monoclinic Pt2Ir2SiGe3 (Pm, No. 6) was studied in LDA, where its unit cell volume equals 122.1 Å³ and its number of formula units Z equals 1.

Within r2SCAN, TaO2Br (P4/mmm) is found to have a unit cell volume (16 atoms) of 334.9 Å³.

Within r2SCAN, monoclinic Zr3Fe (C2/m, No. 12) is found to have a unit cell volume of 323.2 Å³ and a number of atoms in the cell of 16.

Within r2SCAN+rVV10, tetragonal Rb5AuSe2 (I4/mcm, No. 140) is found to have a unit cell volume (Z = 4) of 1126 Å³.

Within HSE06, tetragonal BeZnGeSiAs4 (I-4, No. 82) is found to have a unit cell volume of 331.0 Å³ and a number of formula units Z of 2.

Within SCAN, hcp Ag (P63/mmc) is found to have a unit cell volume of 34.16 Å³, a number of atoms in the cell of 2 and a volume per atom of 17.08 Å³.

monoclinic Y3ScC2 (C2/m, No. 12) was studied in r2SCAN+rVV10, where its unit cell volume equals 519.8 Å³ and its number of formula units Z equals 4.

monoclinic RbHI (C2/m, No. 12) was studied in r2SCAN+rVV10, where its unit cell volume (Z = 4) equals 458.8 Å³.

Within HSE06+D3, monoclinic InAlCl6 (C2, No. 5) is found to have a unit cell volume (16 atoms) of 407.1 Å³.

Within PET-OMat-S (machine-learned potential), AuSn2 (I4/mmm) is found to have a unit cell volume of 145.4 Å³, a number of atoms in the cell of 6 and a volume per atom of 24.24 Å³.

Within r2SCAN, orthorhombic Hf2Mo3B4 (Pnma, No. 62) is found to have a unit cell volume of 432.7 Å³, a number of atoms in the cell of 36 and a volume per atom of 12.02 Å³.

Cs2MgSn3Se8 (P212121) was studied in vdW-DF3-opt2, where its unit cell volume equals 1832 Å³ and its number of formula units Z equals 4.